[r²SCAN] Ti2P3O12 (R-3c, no. 167): ρλ figure of merit along the worst transport axis = 84.1 ×10⁻¹⁶ Ω m², degree of spin polarization of the current = -99 %
[r²SCAN] RuFeLaSi2 (I-4m2, no. 119): heat of formation = -0.68 eV/atom
[r2SCAN+SOC] HfAl2O5 (Cmcm, no. 63), electron carriers: Seebeck coefficient α for a doping density of 1e+18/cm³ at 300 K = -632 μV K⁻¹, Seebeck coefficient α for a doping density of 1e+19/cm³ at 300 K = -435 μV K⁻¹, Seebeck coefficient α for a doping density of 1e+20/cm³ at 300 K = -242 μV K⁻¹, Seebeck coefficient α for a doping density of 1e+21/cm³ at 300 K = -72 μV K⁻¹
[r2SCAN shifted to the HSE06 gap] neodymium oxybromide (NdOBr) (P4/nmm, no. 129): RI at 589 nm (polarization ⊥ c) = 2.07, RI at 589 nm (along c) = 1.98
[r2SCAN+rVV10] Au3Na2KAs2 (R-3m, no. 166), neutral missing K atom (VK), 32-atom cell, from the pure elements: defect formation enthalpy ΔH_f = 2.16 eV
[rVV10] TiP2O6F2 (P-3m1, no. 164): min. optical phonon freq. at Γ (imag. as negative) = -56.21 1/cm
[r2SCAN with HSE06 band edges] calcium scandate (CaSc2O4) (Fd-3m, no. 227), Co replacing Sc (CoSc), in the growth that favours it most (remark: further charges may be stable): formation energy in the +2 charge state with the Fermi level at the valence band maximum = -1.28 eV, formation energy in the +1 charge state with the Fermi level at the valence band maximum = -0.51 eV, formation energy in the 0 charge state with the Fermi level at the valence band maximum = 1.28 eV, formation energy in the -1 charge state with the Fermi level at the valence band maximum = 4.15 eV, formation energy in the -2 charge state with the Fermi level at the valence band maximum = 8.94 eV
[r2SCAN+rVV10] Ga3In2Cu3P2S6 (I-43m, no. 217): atomic volume = 20.1 Å3/atom